Simulation summary

Crystal; Space group; Case; Method; Remark; Result
HfTiIr6; P4/mmm; -; DFT (r2SCAN); -; "Hf-site field-gradient asymmetry parameter 0.00; principal EFG component Vzz at the Ti site -0.01 ×10²¹ V/m²"
δ-lithium aluminate; -; -; DFT (r2SCAN); without LO-TO splitting; highest optical phonon frequency at Γ 654 cm-1
Sr2BiI; R-3m; -; hybrid DFT (HSE06); -; calculated band gap 1.56 eV
LiNbO3-type FeScO3; R3c; -; r2SCAN+U; -; magnetization M 0.00 Bohr magnetons per atom
CaRh3Ge6; Cmcm; -; DFT (r2SCAN); -; "unscreened plasma frequency 3.22 eV; rms band velocity at the Fermi level 4.59 ×10⁵ m/s; λ × ρ0 25.3 ×10⁻¹⁶ Ω m²; minimum plasma frequency 1.72 eV; max. plasma freq. 4.51 eV; product of bulk resistivity and mean free path (ρ0λ) along the optimal axis 13.7 ×10⁻¹⁶ Ω m²"
NbAs(103)/TeO2(110) interface, lattice match 3; -; -; r2SCAN+rVV10 with HSE06 band edges; this method failed a lab check: a barrier's change between two metals on one substrate; "electron injection barrier 1.90 eV; hole injection barrier 2.22 eV"
CsKTl2F4; P2/m; -; DFT (r2SCAN); -; energy spacing of the two uppermost valence bands 0.77 eV
Ti4Ni15Cu; P4/mmm; -; DFT (r2SCAN); -; "resistivity–mean free path product along the worst axis 71.3 ×10⁻¹⁶ Ω m²; transport spin polarisation 0.0 %"
MgZn2GaN3; R3m; -; hybrid DFT (HSE06); -; calculated smallest direct gap 1.33 eV
MgZr2Pd3; P-3m1; -; DFT (r2SCAN); -; resistivity–mean free path product along the worst axis 14.8 ×10⁻¹⁶ Ω m²
Hf2Mo2C3; R-3m; -; hybrid DFT (HSE06); doubtful: it includes the strain energy of another functional's geometry; formation enthalpy -0.26 eV per atom
InF2; C2/c; (11-1) surface, F termination above a half layer of In and F, from the bulk band edges; DFT (r2SCAN); -; E_vac − E_CBM 4.20 eV
CaRuO4; I41/amd; -; r2SCAN shifted to the HSE06 gap; -; "ordinary-ray index of refraction at a wavelength of 589 nm 2.20; refractive index for 589 nm light polarised parallel to the c-axis 2.40"
La3FeSiS7; P63; (11-20) surface, a half layer of Fe2Si2S2 termination above 2 S, from the bulk band edges; DFT (r2SCAN); -; E_vac − E_CBM 3.77 eV
C4H4O2N2; P21/c; -; r2SCAN+rVV10 shifted to the HSE06 gap; -; "real part of the refractive index at 589 nm with the electric field 39° off the a axis 1.56; index of refraction along b at a wavelength of 589 nm 2.21; principal index of refraction at λ = 589 nm with vibration direction 41° from c 2.64"
ordered Au2Te0.5Se0.5; P4mm; -; HSE06+D3(BJ); doubtful: it includes the strain energy of another functional's geometry; formation enthalpy 0.10 eV per atom